Crystal & Symmetry & Method & Imaginary part of the interband dielectric function at 0.5 eV & Imaginary part of the interband dielectric function at 0.75 eV & Imaginary part of the interband dielectric function at 1 eV & Imaginary part of the interband dielectric function at 1.25 eV & Imaginary part of the interband dielectric function at 1.5 eV & Imaginary part of the interband dielectric function at 2 eV \\
\hline
Ca2Pt6Sb & C2/m & r2SCAN & 56 & 47 & 42 & 37 & 30 & 18 \\